First-principles data

Formula & Theory & Remark & Hole effective mass mh* harmonically averaged over directions [m_e] \\
\hline
β-BiKS2 & PBE & doubtful & 1.685 \\